Compound, Space group, Theory, Bulk modulus B0 [GPa]
rhombohedral La1 Nb1 O6 Pb1 Zn1, R3, r2SCAN meta-GGA, 120
monoclinic Ba1 S3 Si1, C2/m, PET-OMat-S (machine-learned potential), 28